r²SCAN predicts that Ti₄NbRu₅ (P4/mmm) has a second-order elastic constant C11 of 418 GPa, a second-order elastic constant C12 of 130 GPa, a second-order elastic constant C13 of 151 GPa, a second-order elastic constant C33 of 416 GPa, a second-order elastic constant C44 of 92.0 GPa and a second-order elastic constant C66 of 94.3 GPa. r²SCAN+rVV10 gives C₈H₅FeNO₂S (P2₁/m) a second-order elastic constant C44 of 5.7 GPa, a second-order elastic constant C55 of 6.2 GPa, a second-order elastic constant C66 of 3.7 GPa, a second-order elastic constant C15 of 2.3 GPa, a second-order elastic constant C25 of -1.4 GPa and a second-order elastic constant C35 of 1.3 GPa. r²SCAN+U predicts that V₄(P₄O₁₃)(PO₄)(P₂O₇) (P1̄) has a second-order elastic constant C45 of -3.9 GPa, a second-order elastic constant C46 of -1.2 GPa and a second-order elastic constant C56 of -11.1 GPa. r²SCAN predicts that BaMg2GaGe (I4mm) has a second-order elastic constant C11 of 88.2 GPa, a second-order elastic constant C12 of 25.5 GPa, a second-order elastic constant C13 of 26.3 GPa, a second-order elastic constant C33 of 76.5 GPa, a second-order elastic constant C44 of 47.2 GPa and a second-order elastic constant C66 of 35.5 GPa. r²SCAN gives FeGa₂Se₃S (P1) a second-order elastic constant C24 of 2.5 GPa, a second-order elastic constant C25 of -0.1 GPa, a second-order elastic constant C26 of -2.5 GPa, a second-order elastic constant C34 of 2.4 GPa, a second-order elastic constant C35 of 2.8 GPa and a second-order elastic constant C36 of -1.1 GPa. r²SCAN+rVV10 gives K₃SbS₄ (Cmc2₁) a second-order elastic constant C44 of 8.0 GPa, a second-order elastic constant C55 of 0.6 GPa and a second-order elastic constant C66 of 7.7 GPa. r²SCAN+U predicts that ZnMn₃(P₂O₇)₂ (P2₁/c) has a second-order elastic constant C44 of 47.3 GPa, a second-order elastic constant C55 of 43.7 GPa, a second-order elastic constant C66 of 45.8 GPa, a second-order elastic constant C15 of 9.9 GPa, a second-order elastic constant C25 of 14.7 GPa and a second-order elastic constant C35 of 16.8 GPa. r²SCAN gives Na2[B(OH)4]Cl (P4/nmm) a second-order elastic constant C11 of 64.3 GPa, a second-order elastic constant C12 of 20.7 GPa, a second-order elastic constant C13 of 24.9 GPa, a second-order elastic constant C33 of 64.1 GPa, a second-order elastic constant C44 of 26.7 GPa and a second-order elastic constant C66 of 20.2 GPa. r²SCAN gives YScSi₂O₇ (C2) a second-order elastic constant C46 of 25.8 GPa. r²SCAN predicts that Zr₄Ru₃Pd (Pmmm) has a second-order elastic constant C11 of 306 GPa, a second-order elastic constant C12 of 121 GPa, a second-order elastic constant C13 of 119 GPa, a second-order elastic constant C22 of 270 GPa, a second-order elastic constant C23 of 142 GPa and a second-order elastic constant C33 of 273 GPa. r²SCAN+rVV10 gives In₅Sn₂Bi₅ (C2/m) a second-order elastic constant C11 of 49.9 GPa, a second-order elastic constant C12 of 44.6 GPa, a second-order elastic constant C13 of 42.4 GPa, a second-order elastic constant C22 of 63.2 GPa, a second-order elastic constant C23 of 36.9 GPa and a second-order elastic constant C33 of 58.7 GPa. r²SCAN+U gives V₂O₃ (P1) a second-order elastic constant C44 of 102 GPa, a second-order elastic constant C55 of 101 GPa, a second-order elastic constant C66 of 124 GPa, a second-order elastic constant C14 of -9.8 GPa, a second-order elastic constant C15 of 0.5 GPa and a second-order elastic constant C16 of -0.2 GPa. r²SCAN predicts that Ba2Al3Ge (Pmm2) has a second-order elastic constant C11 of 99.3 GPa, a second-order elastic constant C12 of 17.4 GPa, a second-order elastic constant C13 of 25.1 GPa, a second-order elastic constant C22 of 72.7 GPa, a second-order elastic constant C23 of 15.9 GPa and a second-order elastic constant C33 of 106 GPa. r²SCAN gives Y₂Pt₆Ga (C2/m) a second-order elastic constant C11 of 279 GPa, a second-order elastic constant C12 of 124 GPa, a second-order elastic constant C13 of 117 GPa, a second-order elastic constant C22 of 285 GPa, a second-order elastic constant C23 of 134 GPa and a second-order elastic constant C33 of 228 GPa. r²SCAN predicts that K₂Mg[B₆O₇(OH)₆]₂·4H₂O (P1̄) has a second-order elastic constant C45 of 1.5 GPa, a second-order elastic constant C46 of -0.1 GPa and a second-order elastic constant C56 of 0.0 GPa. r²SCAN gives TiNbP (Pnma) a second-order elastic constant C44 of 139 GPa, a second-order elastic constant C55 of 93.2 GPa and a second-order elastic constant C66 of 150 GPa. r²SCAN predicts that AgSiBO4 (I-4) has a second-order elastic constant C16 of -2.5 GPa. r²SCAN gives LaSi2P6 (Cmc21) a second-order elastic constant C44 of 31.3 GPa, a second-order elastic constant C55 of 38.1 GPa and a second-order elastic constant C66 of 39.8 GPa. r²SCAN+U predicts that ordered W₀.₅Mo₀.₅O₂ (Cmmm) has a second-order elastic constant C44 of 71.2 GPa, a second-order elastic constant C55 of 158 GPa and a second-order elastic constant C66 of 31.9 GPa. r²SCAN gives CdGe₂O₅ (P1̄) a second-order elastic constant C44 of 80.6 GPa, a second-order elastic constant C55 of 69.0 GPa, a second-order elastic constant C66 of 55.9 GPa, a second-order elastic constant C14 of 5.3 GPa, a second-order elastic constant C15 of 41.4 GPa and a second-order elastic constant C16 of -47.4 GPa. r²SCAN+rVV10 predicts that Y4GeBiTe2 (P2/m) has a second-order elastic constant C46 of 18.4 GPa. r²SCAN+rVV10 predicts that CuSe3I (R-3m) has a second-order elastic constant C11 of 61.6 GPa, a second-order elastic constant C12 of 23.2 GPa, a second-order elastic constant C13 of 14.6 GPa, a second-order elastic constant C33 of 26.1 GPa, a second-order elastic constant C44 of 11.7 GPa and a second-order elastic constant C14 of -1.2 GPa. r²SCAN predicts that ScMg₄Pt₅ (P4/mmm) (remark: elastically unstable) has a second-order elastic constant C11 of 143 GPa, a second-order elastic constant C12 of 155 GPa, a second-order elastic constant C13 of 99.3 GPa, a second-order elastic constant C33 of 239 GPa, a second-order elastic constant C44 of 68.4 GPa and a second-order elastic constant C66 of 87.4 GPa. r²SCAN predicts that ordered Cu₂Ga₀.₅Al₀.₅ (C2/m) has a second-order elastic constant C11 of 219 GPa, a second-order elastic constant C12 of 136 GPa, a second-order elastic constant C13 of 85.0 GPa, a second-order elastic constant C22 of 151 GPa, a second-order elastic constant C23 of 143 GPa and a second-order elastic constant C33 of 200 GPa.